According to r2SCAN+rVV10 shifted to the HSE06 gap, monoclinic Cl₂IPr (P2₁/m) has a refractive index n (λ → ∞) of 2.11, an ε∞ of 4.45, an index of refraction at 589 nm of 2.18, an optical anisotropy Δn in the long-wavelength limit of 0.078, a birefringence at 589 nm of 0.096 and a Vd of 22.